First-principles data

Ni-Ru-Ga compound NiRuGa$_{2}$ (P4/mmm)
functional: r2SCAN meta-GGA
conventional cell volume: 51.04 Å³
number of atoms in the cell: 4

iron germanide (Fe$_{2}$Ge) (P$\bar{6}$2m)
functional: GGA-PBEsol
conventional cell volume: 107.8 Å³
number of formula units Z: 3
volume per atom: 11.97 Å³

MgBeZn4S6 (P3m1)
functional: PET-OMat-S (machine-learned potential)
conventional cell volume: 236.6 Å³
number of atoms in the cell: 12
volume per atom: 19.72 Å³

Ge$_{8}$Se$_{7}$S (P$\bar{1}$)
functional: r2SCAN+rVV10
conventional cell volume: 747.5 Å³
number of atoms in the cell: 32
volume per atom: 23.36 Å³

zirconium magnesium silicide (ZrMgSi) (P$\bar{6}$m2)
functional: AM05
remark: doubtful: it relaxed to a cell whose proportions differ from the given one's by over 8%
conventional cell volume (3 atoms): 53.86 Å³
volume per atom: 17.95 Å³

Ta-W-Mo compound Ta$_{3}$W$_{4}$Mo$_{2}$ (P$\bar{3}$m1)
functional: MACE-MPA-0 (machine-learned potential)
conventional cell volume: 149.6 Å³
number of atoms in the cell: 9

ZrO$_{2}$ (zirconium oxide) (P4$_{2}$/nmc)
functional: r2SCAN+rVV10
conventional cell volume (6 atoms): 67.25 Å³

LiV2O4 (Fd-3m)
functional: GGA-PBEsol
conventional cell volume: 539.6 Å³
number of formula units Z: 8

In$_{7}$P$_{6}$Sb (R3m)
functional: r2SCAN+D4
conventional cell volume (hexagonal axes, 42 atoms): 1123 Å³

Ca$_{2}$Sr$_{2}$SiGe (P$\bar{4}$m2)
functional: HSE06 hybrid DFT
conventional cell volume: 204.9 Å³
number of formula units Z: 1

ZnCd$_{2}$STe$_{2}$ (P3m1)
functional: N12
conventional cell volume (6 atoms): 175.8 Å³
volume per atom: 29.29 Å³

calcium zinc oxide (Ca$_{4}$ZnO$_{5}$) (I4)
functional: HSE06 hybrid DFT
conventional cell volume (Z = 2): 261.3 Å³
volume per atom: 13.06 Å³